Calculated properties

| Crystal | Space group | Method | Result |
|---|---|---|---|
| intermetallic MgPdIn<sub>4</sub> | Cmcm | DFT (r2SCAN) | cell volume per atom 23 Å³/atom |
| ZrHf<sub>3</sub>C<sub>4</sub> (zirconium hafnium carbide) | Pmmm | DFT (r2SCAN) | cell volume per atom 13 Å³/atom |
| intermetallic TiSn<sub>2</sub> | I4/mcm | DFT (r2SCAN) | bulk resistivity times mean free path along the axis where the product is largest 20.8 ×10⁻¹⁶ Ω m² |
| intermetallic Tm<sub>2</sub>In | P6<sub>3</sub>/mmc | DFT-PBEsol | electronic DOS in a window of about ±0.2 eV centered on the Fermi energy 6.102 states/eV per atom; spin polarisation in the vicinity of the Fermi level -89.22 %; largest atomic spin magnetic moment 1.354 μB |